Calculated properties

We ran r2SCAN+U on In2CrF6 (P-1) (at 300 K) and found that its cutoff frequency for 50% of the phonon heat transport is 48 cm^-1 and its cutoff frequency for 90% of the phonon heat transport is 262 cm^-1.

When PtLaSi (I41md) is calculated with HSE06, the V/N is 22.1 Å³/atom.

We ran r2SCAN on PdIrLaGe2 (P4/nmm) and found that its Pd quadrupolar coupling magnitude is 26.1 MHz and its highest-frequency Pd NQR line is 7.82 MHz.

When the (041) surface of CrB-type HfAl (Cmcm) is calculated with r2SCAN, the work function φ is 4.42 eV.

When a neutral hafnium-site vacancy (V_Hf) in ordered Hf0.5Zr0.5NbN2 (P-6m2) (32-atom simulation cell, with respect to the elemental phases) is calculated with r2SCAN+D3(BJ)+SOC (remark: doubtful: it includes the strain energy of another functional's geometry), the formation energy E_f is 2.06 eV.

When holes in BiPdSbO6 (P-31c) is calculated with r2SCAN + spin-orbit coupling (remark: The undoped crystal's own electrons and holes change the coefficient by 10 μV/K or more up to 10¹⁸ per cm³ at 900 K, and the second set's often at heavier doping and lower temperature too. Those values hang on the gap, and on giving electrons and holes the same relaxation time. r2SCAN usually makes a gap too narrow. HSE06 gives these bands a gap of 2.10 eV), the S (600 K, doping 1e+18 cm⁻³) is 753 uV/K, the S (600 K, doping 1e+19 cm⁻³) is 554 uV/K, the S (600 K, doping 1e+20 cm⁻³) is 356 uV/K and the S (600 K, doping 1e+21 cm⁻³) is 156 uV/K.

We ran r2SCAN on La8Ge10Si8O13 (P-3m1) and found that its total (electronic + ionic) dielectric constant is 17.3.

We ran r2SCAN on ZnNiCo2N (P4/mmm) and found that its net magnetization is 0.69 T and its spin polarisation P(E_F) is -62 %.